Computed values

With r²SCAN+U, we obtain for VRh<sub>2</sub>CrO<sub>6</sub> [Pc, #7] a net magnetic moment of 5.0 μB/formula unit.
Calculations on La2Co3 [Cmce] with r²SCAN yield a total spin moment of 0.00 μB/formula unit.
Calculations on fct PtCo with GGA-PBE yield a total magnetic moment of 2.25 μB per formula unit.
With r²SCAN, we obtain for AuYO<sub>3</sub> [Pnma, #62] a M<sub>tot</sub> per f.u. of 0.00 μ_B.
Calculations on Hg2ZnTe3 [Cc] with HSE06+D3 yield a total magnetic moment of 0.00 μB per formula unit.
Calculations on Al<sub>2</sub>MgSe<sub>4</sub> [P-3m1, #164] with r²SCAN+rVV10 yield a magnetic moment per formula unit of 0.00 μB.
With r²SCAN, we obtain for Tl<sub>2</sub>IrPO<sub>8</sub> [Cmmm, #65] (remark: another spin order may be lower) a M<sub>tot</sub> per f.u. of 1.6 μ_B.
Calculations on MnGeO<sub>3</sub> [R3c, #161] with RPBE yield a magnetic moment per formula unit of 0.00 μB.
With r²SCAN+rVV10, we obtain for Cu2HgSiSeS3 [Cm] a total magnetic moment per formula unit of 0.00 μB.
With LAK, we obtain for Ag<sub>2</sub>CoSc<sub>3</sub> [P4/mmm, #123] a total spin moment of 0.45 μB/formula unit.
Calculations on AgErBaS<sub>3</sub> [C2/m, #12] with HSE (remark: 4f moments left out) yield a magnetic moment of 0.00 μB/formula unit.
With r²SCAN+U+rVV10, we obtain for RuSiO<sub>6</sub> [P-3, #147] a net moment of 0.00 μB/formula unit.
With r²SCAN, we obtain for MoPbF<sub>6</sub> [Fm-3m, #225] (remark: another spin order may be lower) a net moment per formula unit of 2.0 μB.
Calculations on Be2SiO4 [I-42d] with GGA-PBEsol yield a total spin moment of 0.00 μB/formula unit.
With BEEF-vdW, we obtain for VHfSi<sub>2</sub>O<sub>7</sub> [C2, #5] (remark: other calculations of this phase find no net moment) a magnetic moment per formula unit of 3.00 μB.
With r²SCAN+rVV10, we obtain for NdNaTe<sub>2</sub> [I4<sub>1</sub>/amd, #141] (remark: 4f moments left out) a magnetic moment per formula unit of 0.00 μB.
With r²SCAN+rVV10, we obtain for Cd5Te4Se [P3m1] a net magnetic moment of 0.00 μB/formula unit.
Calculations on In<sub>2</sub>Gd [P6/mmm, #191] with r²SCAN (remark: another spin order may be lower) yield a net moment per formula unit of 7.26 μB.
Calculations on CuAgS [Cmcm, #63] with HSE yield a M<sub>tot</sub> per f.u. of 0.00 μ_B.
With r²SCAN, we obtain for RhMn<sub>3</sub>H [P-4m2, #115] a total magnetic moment per formula unit of 0.00 μB.
Calculations on FeSi-type GaPt with r²SCAN yield a magnetic moment of 0.00 μB/formula unit.
Calculations on A15 GaV<sub>3</sub> [Pm-3n, #223] with r²SCAN+rVV10 (remark: in its own antiferromagnetic order) yield a magnetic moment of 0.00 μB/formula unit.
Calculations on CoSi2Bi [P-3] with r²SCAN+rVV10 yield a total magnetic moment of 0.00 μB per formula unit.
Calculations on BiI<sub>2</sub>Br [C2/m, #12] with r²SCAN+D4 yield a net magnetic moment of 0.00 μB per formula unit.
Calculations on In<sub>2</sub>HgS<sub>4</sub> [P2<sub>1</sub>/m, #11] with r²SCAN+rVV10 yield a total magnetic moment of 0.00 μB/formula unit.
Calculations on ScMoF6 [P4/mbm] with GGA-PBE yield a magnetic moment per formula unit of 0.00 μB.
Calculations on KRhGa2 [P4/nmm] with r²SCAN+rVV10 yield a total magnetic moment per formula unit of 0.00 μB.
With revPBE, we obtain for SnNiRhMn [F-43m, #216] a total magnetic moment of 4.33 μB/formula unit.
With r²SCAN, we obtain for MnSc2N2 [I4/mmm] (remark: the magnetic order is undecided) a magnetic moment per formula unit of 0.00 μB.
Calculations on Ru<sub>5</sub>Co [Amm2, #38] with GGA-PBEsol yield a magnetic moment per formula unit of 0.44 μB.
With r²SCAN, we obtain for TcZrNaH<sub>6</sub> [R-3m, #166] a net magnetic moment of 0.00 μB per formula unit.
Calculations on V<sub>2</sub>Sr<sub>2</sub>Ba<sub>2</sub>O<sub>9</sub> [P6<sub>3</sub>/m, #176] with r²SCAN yield a net moment per formula unit of 0.00 μB.